| Compound | Space group | Functional | Result |
|---|---|---|---|
| silicon pyrophosphate | #14 | r2SCAN meta-GGA | average Bader charge of Si 3.39 e; average Bader charge of P 3.95 e; average Bader charge of O -1.61 e |
| TaAg3 | Fm-3m | HSE06 hybrid DFT | D(E) averaged from about 0.2 eV below to about 0.2 eV above EF 0.331 states/eV per atom; avg. Fermi velocity vF 5.394 10⁵ m/s; Hill shear modulus 36.14 GPa; polycrystalline Young's modulus (Hill) 100.1 GPa; elastic stiffness constant C11 246.3 GPa; elastic stiffness constant C12 46.99 GPa |
| PtTeSe on SnSe2 | - | r2SCAN+rVV10 | binding energy per unit area 14.02 meV/Å^2; interface spacing 3.387 angstrom; interface dipole (ID) 0.088 eV |
| Sc3BSb | #221 | r2SCAN meta-GGA | density of states at the Fermi level 0.51 per eV per atom |